Simulation summary

| Crystal | Symmetry | Theory | Remark | Result |
|---|---|---|---|---|
| ScMo$_{3}$C$_{4}$ | Pm$\bar{3}$m | DFT (r2SCAN) | - | net moment 0.00 μB/formula unit |
| BaGd$_{2}$ZnO$_{5}$ | Pnma | RPBE | - | total magnetic moment 0.00 μB/formula unit |
| Rb$_{2}$MnF$_{4}$ | I4/mmm | hybrid DFT (HSE06) | other calculations of this phase find no net moment | total spin moment per formula unit 5.00 μB |
| Th$_{2}$VN$_{3}$ | Immm | r2SCAN+rVV10 | - | magnetic moment per formula unit 0.00 μB |